- C$_{3}$I$_{2}$O$_{3}$Os (C2/m): r²SCAN+rVV10 shifted to the HSE06 gap onset of direct absorption at 1 per μm 3.01 eV, calculated onset above band gap 0.05 eV, onset of direct absorption at 10 per μm 4.01 eV, direct absorption at 589 nm 0.00 per μm, efficiency of an ideal solar cell 0.5 μm thick by direct absorption 4.3 %
- CoCsF$_{6}$V (P$\bar{1}$): r²SCAN+U shifted to the HSE06 gap onset of direct absorption at 1 per μm 4.16 eV, calculated onset above band gap 0.58 eV, onset of direct absorption at 10 per μm 7.02 eV, direct absorption at 589 nm 0.00 per μm, efficiency of an ideal solar cell 0.5 μm thick by direct absorption 0.1 %